Calculated properties

PbCdZnF6 in P-31c / r²SCAN / 6s orbital population per Pb atom (occupied states) 1.9 / occupied Pb 6s band center relative to the valence band maximum -4.53 eV / 6p orbital population per Pb atom (occupied states) 0.6 / occupied Pb 6p band center relative to the valence band maximum -3.44 eV / 4d orbital population per Cd atom (occupied states) 9.9 / occupied Cd 4d band center relative to the valence band maximum -5.90 eV
In3RhTi4 in #123 / r²SCAN / 3d orbital population per Ti atom (occupied states) 2.9 / EF-referenced center of mass of the occupied Ti 3d partial DOS -1.53 eV / 4d orbital population per Rh atom (occupied states) 8.3 / EF-referenced center of mass of the occupied Rh 4d partial DOS -3.33 eV / 5s orbital population per In atom (occupied states) 1.1 / EF-referenced center of mass of the occupied In 5s partial DOS -6.31 eV
HgS in #70 / r²SCAN+rVV10 / 5d orbital population per Hg atom (occupied states) 9.9 / occupied Hg 5d band center relative to the valence band maximum -6.83 eV / 3p orbital population per S atom (occupied states) 5.0 / occupied S 3p band center relative to the valence band maximum -2.72 eV
Ag2Mg6Y in #123 / r²SCAN / 4d orbital population per Y atom (occupied states) 2.2 / EF-referenced center of mass of the occupied Y 4d partial DOS -1.57 eV / 4d orbital population per Ag atom (occupied states) 9.8 / EF-referenced center of mass of the occupied Ag 4d partial DOS -5.32 eV